At the DFT-r2SCAN level, crystalline Nb3Be on amorphous ZrO2 with 7 O/nm² between them (remark: a learned potential made the glass) shows a work function of the parted electrode of 4.316 eV and a unrelaxed work of separation of 3.418 J/m².
According to DFT-HSE06, the yttrium scandium indium nitride Y2ScInN4 [P4/mmm, No. 123] ((001) biaxial strain, ε = -1.5%) has a volume of 13.1 Å³/atom.
At the DFT-r2SCAN level, 4H-elemental silicon [P63/mmc, No. 194] shows a share of the positive part of the expansion at 300 K that modes with a negative Grüneisen parameter cancel, by r2SCAN of 29 %, a mean linear thermal expansion at 300 K in the full quasi-harmonic approximation by r2SCAN of 2.8 10⁻⁶/K, a highest thermal expansion in any direction at 300 K by r2SCAN of 2.9 10⁻⁶/K, a lowest thermal expansion in any direction at 300 K by r2SCAN of 2.8 10⁻⁶/K and a spread of the thermal expansion among the three axes at 300 K by r2SCAN of 0.1 10⁻⁶/K. In experiments on Si (phase not stated), the linear thermal expansion coefficient is 2.6 10⁻⁶/K (silicon die, TMA).
According to DFT-r2SCAN, the (110) facet of CuGaSeS [I212121, No. 24] (terminated by CuGaSe2 over CuGaS2, from the bulk band edges) has a surface ionization energy of 5.17 eV.
At the r²SCAN+rVV10 level, HoRh(111) grown on RuAl2(001) shows a shortest distance across of 2.44 Å and an interface dipole of -0.76 eV.
At the DFT-r2SCAN level, Ba2In2O5 [Ima2] shows a hydrostatic piezoelectric coefficient of 0.55 pC/N, a least principal strain coefficient in a field along the polar axis of -5.1 pC/N, a largest piezoelectric shear coefficient of 10.8 pC/N and a largest coupling of a shear thickness vibration of 3.1 %.
At the DFT-HSE06 level, the manganese hafnium selenide Mn2HfSe4 [Cmmm, No. 65] shows a mean altermagnetic splitting in HSE06 of 0.098 eV.
According to DFT-r2SCAN, YMg2Pd4Sn intermetallic [R-3m, No. 166] has a mean Bader basin volume (Y) of 14.1 Å³, a mean Bader basin volume (Mg) of 5.9 Å³, a mean Bader basin volume (Pd) of 24.1 Å³ and a mean Bader basin volume (Sn) of 19.4 Å³.
According to DFT-r2SCAN, a complex of Mg substituting for Ti and Mg substituting for Ti (MgTi–MgTi) in rutile titanium(IV) oxide [P42/mnm, No. 136] (remark: sensitive to the host's soft mode; the host may rearrange around Mg_Ti–Mg_Ti(0); Mg_Ti–Mg_Ti(-4) may not be converged) has a transition level above valence band (0/-4) of -0.13 eV.
At the DFT-r2SCAN level, Ba2Ag5In5 intermetallic [Pmmm, No. 47] shows a reflectance (450 nm) of 61 %, a reflectance (550 nm) of 67 %, a reflectance (633 nm) of 66 % and a reflectance (650 nm) of 65 %.
According to r²SCAN+U, the lanthanum copper fluoride LaCuF5 [C2/c, No. 15] has a mean Bader basin volume (La) of 18.7 Å³, a mean Bader basin volume (Cu) of 9.1 Å³ and a mean Bader basin volume (F) of 16.4 Å³.
According to DFT-r2SCAN, Ho3ScO6 [Ia-3] has a density of 7.60 g/cm³ and an energy above competing phases of 26 meV/atom.
At the r²SCAN+rVV10 level, the (100) facet of magnesium indium gallium selenide Mg5In4Ga4Se17 [I-4, No. 82] shows a surface energy of 0.59 J/m2.
According to r²SCAN+rVV10, amorphous Al43Y33Hf24 oxide (remark: a learned potential made the glass) has a density of 5.598 g/cm³, a Young's modulus of 135 GPa, a mean coordination of the cations of 5.65, a mean bond length of 2.088 Å and a formation energy of -3.58 eV/atom.
According to DFT-r2SCAN, Pu2Ti2O5Se2 [I4/mmm, No. 139] has an interband ε2 (0.5 eV) of 14, an interband ε2 (0.75 eV) of 10, an interband ε2 (1 eV) of 9.2, an interband ε2 (1.25 eV) of 5.8, an interband ε2 (1.5 eV) of 2.6 and an interband ε2 (2 eV) of 2.6.
According to DFT-r2SCAN, cadmium diphosphide [I4122, No. 98] has a highest phonon frequency of 454 cm-1, a mean phonon frequency of 229 cm-1, a Debye temperature of the mean phonon frequency of 440 K, a widest phonon gap of 52 cm-1, a zero point energy of 42.6 meV/atom and an isochoric specific heat at 298 K of 0.378 J/(g K).
According to DFT-HSE06, Ca3NF3 [Pm-3m] has a theoretical band gap of 3.40 eV.
According to r²SCAN with spin–orbit coupling, C8H16O5Sn [C2/c, No. 15] has a valence spin splitting of 0.00 meV, a valence spin splitting coefficient α of 0.00 eV Å, a conduction spin splitting of 0.00 meV and a conduction spin splitting coefficient α of 0.00 eV Å.
At the DFT-r2SCAN level, BaAg4In intermetallic [F-43m, No. 216] shows a states at the Fermi level per eV per atom of its element (Ba 5d) of 0.51, a states at the Fermi level per eV per atom of its element (Ag 4d) of 0.047, a states at the Fermi level per eV per atom of its element (In 5s) of 0.054 and a states at the Fermi level per eV per atom of its element (In 5p) of 1.09.
At the DFT-r2SCAN level, Ta3AsP6O24 [R3, No. 146] shows a largest longitudinal e of 0.97 C/m², a largest longitudinal d of 12.1 pC/N, a largest shear d of 23.9 pC/N, a size of hydrostatic d of 0.2 pC/N, a largest longitudinal g of 64.4 mV m/N and a largest thickness coupling k2 of 4.9 %.
At the DFT-r2SCAN level, Zr6PdN [P-1] shows a colour CIELAB (L*) of 79, a colour CIELAB (a*) of 0.00, a colour CIELAB (b*) of 2 and a colour CIELAB (C*) of 2.
At the DFT-r2SCAN level, Hf2Fe3Ir [R-3m] shows a net magnetic moment of 1.14 μB/atom.
At the r²SCAN+rVV10 level, the calcium lead tin selenide CaPb2Sn3Se6 [C2/m, No. 12] shows an electrons per atom (filled shells, Se 4p) of 4.7 and a band centre from the valence band top (filled shells, Se 4p) of -2.93 eV.
According to DFT-r2SCAN, Ag4AuGa intermetallic [Amm2, No. 38] has a mean interband ε2 from 800 to 2500 nm of 61.